Simulation summary

Q: What does r²SCAN give for Cr3Ge [Pm-3n] (remark: With all its spins parallel, the crystal lies 74 meV per spin above this order in r2SCAN, which is far less than in the model. So its spins don't follow the model, and none of these values can be relied on)?
A: The Curie-Weiss temperature θCW is -2920 K.

Task: estimate the r²SCAN+U result for MnTiGeO6 [P42nm].
Answer: Curie-Weiss temperature θCW 5.0 K

Q: What does r²SCAN+U give for LiAc4Ti3O12 [No. 2]?
A: The Curie-Weiss temperature θCW is -47 K.

Q: What does r²SCAN+U+rVV10 give for KCuFeCl5 [No. 15]?
A: The Curie-Weiss temperature θCW is 77 K.

Q: What does r²SCAN give for Ag2BiZnF8 [No. 10]?
A: The Curie-Weiss temperature θCW is 221 K.

Task: estimate the r²SCAN+U result for SrMn2CrF8 [No. 65].
Answer: Curie-Weiss temperature θCW -18 K

Q: What does r²SCAN+U give for akatoreite (Mn9Al2Si8O24(OH)8)?
A: The Curie-Weiss temperature θCW is -46 K.

Q: What does r²SCAN give for cubic perovskite LaNiO3?
A: The Curie-Weiss temperature θCW is 817 K.
When LaNiO3 (perovskite, R-3c) is measured, the Curie-Weiss temperature is -1780 K (metallic, weakly temperature-dependent susceptibility).

Task: estimate the r²SCAN result for Na6MnS4 [P63mc].
Answer: Curie-Weiss temperature θCW -6.9 K

Task: estimate the r²SCAN+U result for Sr3ZrV2O9 [No. 5].
Answer: Curie-Weiss temperature θCW 27 K

Q: What does r²SCAN+U give for elpasolite Rb2KCrF6?
A: The Curie-Weiss temperature θCW is -0.93 K.

Task: estimate the r²SCAN+U+rVV10 result for Mn3GeBr8 [No. 166].
Answer: Curie-Weiss temperature θCW 2.0 K

Task: estimate the r²SCAN+U result for MnFeF5·2H2O [No. 74].
Answer: Curie-Weiss temperature θCW -365 K
As measured, it has a Curie-Weiss temperature of -267 K (powder, magnetic susceptibility).

Q: What does r²SCAN give for RhPt4 [No. 166]?
A: The Curie-Weiss temperature θCW is 637 K.

Q: What does r²SCAN+U give for SrMn3(CO3)4 [No. 155]?
A: The Curie-Weiss temperature θCW is -15 K.

Task: estimate the r²SCAN result for NaLiTcF6 [P-31c].
Answer: Curie-Weiss temperature θCW 0.074 K